Computed values

Formula; Symmetry; System; Method; Remark; Result
La2Pt4AgZn3; P-4m2; -; r²SCAN; -; "volume-specific absorption cross-section σ_abs/V of a small sphere in H₂O (400–700 nm) 19 μm²/μm³; volume-specific absorption cross-section σ_abs/V of a small sphere in H₂O (700–1350 nm) 5.2 μm²/μm³"
Sr2Pt3ZnSb4; P-4m2; -; r²SCAN+SOC; -; atomic volume 23.5 Å³/atom
Sc3TaRu4; Im-3m; spin-orbit: if heavy; Ziman's formula (on r²SCAN's electron-phonon coupling, with PBEsol's spin-orbit correction); -; d ln ρ_e-ph/dT at T = 300 K (r2SCAN, SOC-corrected where applicable) 0.371 % per K
spinel AgIn5S8; -; F_{S}, lattice site 16e (0.87, 0.87, 0.87), growth environment where the defect forms most readily; r²SCAN with HSE06 band edges; -; formation energy for E_F in the middle of the band gap -0.55 eV
Ca4Sb2Te; I-42d; electron transport; r²SCAN with spin–orbit coupling; The undoped crystal's own electrons and holes change the coefficient by 10 μV/K or more up to 10¹⁸ per cm³ at 900 K, and the second set's often at heavier doping and lower temperature too. Those values hang on the gap, and on giving electrons and holes the same relaxation time. r2SCAN usually makes a gap too narrow. HSE06 gives these bands a gap of 1.66 eV; "thermoelectric power (TEP) at 900 K with doping of 1e+18 per cubic centimetre -805 μV/K; thermoelectric power (TEP) at 900 K with doping of 1e+19 per cubic centimetre -616 μV/K; thermoelectric power (TEP) at 900 K with doping of 1e+20 per cubic centimetre -418 μV/K; thermoelectric power (TEP) at 900 K with doping of 1e+21 per cubic centimetre -223 μV/K"
La2Co9Al; Cmmm; -; r²SCAN; -; "average Bader volume of La 20.0 Å³; average Bader volume of Co 14.3 Å³; average Bader volume of Al 12.8 Å³"
MgZn2O3; I4/mmm; under biaxial strain of -0.8% in the (001) plane; rigid-ion Morse (force field); -; atomic volume 9.1 Å³/atom
Na2InF5; Cmcm; -; r²SCAN; -; bulk modulus B_0 41 GPa
AlGaAs (Al fraction 0.3125)/In0.1875Ga0.8125As0.375P0.625 heterojunction (substrate: GaAs(001)); -; -; HSE06 with spin–orbit coupling; -; "conduction band offset (In0.1875Ga0.8125As0.375P0.625 relative to Al0.3125Ga0.6875As) -0.0844 eV; valence band offset (Al0.3125Ga0.6875As relative to In0.1875Ga0.8125As0.375P0.625) 0.0554 eV; calculated energy gap of Al0.3125Ga0.6875As 1.72 eV; calculated energy gap of In0.1875Ga0.8125As0.375P0.625 1.69 eV"
Hf2Zr4Al3N3; C2/c; -; r²SCAN; -; ρλ along the worst axis 21.8 ×10⁻¹⁶ Ω m²
sillenite-type Bi12SiO20; -; -; r²SCAN; -; "per-atom electron population of the occupied O(2p) states 5.0; mean energy of the filled oxygen 2p states measured from the valence band edge -2.32 eV"
Fe12N5; P-31m; -; r²SCAN; -; Fermi-level density of states 0.60 per eV per atom
CuAu-ordered Ga0.5Al0.5As; -; electron transport; r²SCAN with spin–orbit coupling; -; "maximum PF/τ at 300 K 11 ×10¹⁰ W/(m K² s); maximum PF/τ at 600 K 41 ×10¹⁰ W/(m K² s); maximum PF/τ at 900 K 84 ×10¹⁰ W/(m K² s)"
VMnNi2; P4/mmm; -; r²SCAN; -; atomic volume 11.7 Å³/atom
VRuPd; Cmc21; -; r²SCAN; metallic, and in good metals electrons carry most of the heat; "Pugh's ductility index (B/G) 2.81; longitudinal wave velocity 5.75 km/s; S-wave velocity V_S 2.83 km/s; average sound velocity 3.17 km/s; Debye temperature θ_D 393 K; minimum phonon thermal conductivity 1.1 W/m-K"
ordered TlBr0.8I0.2 (100) surface; C2/m; film thickness 6.8 Å; GGA-PBEsol; -; surface ionisation energy 5.39 eV
NdGeBO5; P21/c; -; r²SCAN; -; total (electronic + ionic) dielectric constant 9.8
AgCuAl2Se4; I-4; -; rev-vdW-DF2; without LO-TO splitting; top zone-centre optical mode 351 cm-1
cubic BN; -; (S_{N} + S_{N}) complex; HSE; -; "total magnetization for charge state q = +2 0 μ_B; total magnetization for charge state q = 0 0 μ_B"
LaRh3C; Pm-3m; -; r²SCAN; -; "shear modulus μ 55.0 GPa; Young's modulus (Y) 151 GPa; Poisson's ratio ν 0.37; ρ 10.1 g/cm^3; B 192 GPa; A^U 0.00"
CaAu5In2; Immm; -; r²SCAN; -; "volume-specific absorption cross-section σ_abs/V of a small sphere in H₂O (400–700 nm) 21 μm²/μm³; volume-specific absorption cross-section σ_abs/V of a small sphere in H₂O (700–1350 nm) 3.4 μm²/μm³"
BaSb2P; C2/m; -; r²SCAN+rVV10 shifted to the HSE06 gap; -; "RI at 589 nm (vibration direction 39° from a) 3.61; refractive index n_b at 589 nm 4.31; principal index of refraction at λ = 589 nm with vibration direction 15° from c 4.38"
CoSbTe; Pmn21; -; MACE-MPA-0 (machine-learned potential); without LO-TO splitting; top zone-centre optical mode 246 cm-1
Hf2ZrNi; P4/mmm; -; r²SCAN; -; "DOS near E_F (about ±0.2 eV) 0.868 states/eV per atom; avg. Fermi velocity v_F 3.120 10⁵ m/s"